Simulation summary

monoclinic Au2 Pd2 Zn3 (C2/m) by r2SCAN meta-GGA => energy above hull 48 meV/atom, cohesive energy 3.15 eV/atom, states at Fermi level 0.23 per eV per atom, unenhanced Sommerfeld coefficient 3.85 mJ/(mol K²), density 11.96 g/cm³, formation energy with spin-orbit coupling -0.372 eV/atom